Calculated properties

Al(111) on ZnF2(101) | r²SCAN+rVV10 | shortest film–substrate distance: 1.83 Å | interface dipole Δ: -1.02 eV
Ag(100) on Rb2PtC2(10-10) | r²SCAN+rVV10 | shortest film–substrate distance: 3.29 Å | interface dipole Δ: 2.47 eV
TiAlN2(001) [rock salt (100)] on InAs(110) | r²SCAN+rVV10 | shortest film–substrate distance: 2.71 Å | interface dipole Δ: -2.71 eV
WN(0001) on BaCO3(100) | r²SCAN+rVV10 | shortest film–substrate distance: 1.98 Å | interface dipole Δ: 2.10 eV
NiSi(001) on YN(100) | r²SCAN+rVV10 | shortest film–substrate distance: 1.82 Å | interface dipole Δ: 1.75 eV
Cu3VSe4(100) on tetragonal BaTiO3(100) | r²SCAN+rVV10 | shortest film–substrate distance: 1.82 Å | interface dipole Δ: 1.29 eV
NbAs(001) on YB6(111) | r²SCAN+rVV10 | shortest film–substrate distance: 2.20 Å
Cu3VSe4(110) on CeO2(110) | r²SCAN+rVV10 | shortest film–substrate distance: 2.00 Å
Pm-3m YPd3(110) on P-3m1 CaMg2N2(10-11) | r²SCAN+rVV10 | shortest film–substrate distance: 2.16 Å | interface dipole Δ: 2.00 eV
Pm-3m LaB6(111) on Fdd2 Na3NpO6H2(010) | r²SCAN+rVV10 | shortest film–substrate distance: 1.43 Å | interface dipole Δ: -0.37 eV
MgAg(110) on orthorhombic BaTiO3(010) | r²SCAN+rVV10 | shortest film–substrate distance: 1.97 Å | interface dipole Δ: 0.58 eV
V3Sb(111) on La2O2S(0001) | r²SCAN+rVV10 | shortest film–substrate distance: 1.92 Å | interface dipole Δ: 1.61 eV
WN(10-10) on Ge3N4(10-10) | r²SCAN+rVV10 | shortest film–substrate distance: 1.89 Å | interface dipole Δ: 0.746 eV
I41md NbAs(001) on Pm-3m TaIr3(100) | r²SCAN+rVV10 | shortest film–substrate distance: 2.44 Å
NiAl(110) on LaCrO3(100) | r²SCAN+rVV10 | shortest film–substrate distance: 1.79 Å | interface dipole Δ: 0.73 eV
PtGe2(010) on Sr3V2O8(01-12) | r²SCAN+rVV10 | shortest film–substrate distance: 1.92 Å | interface dipole Δ: 2.03 eV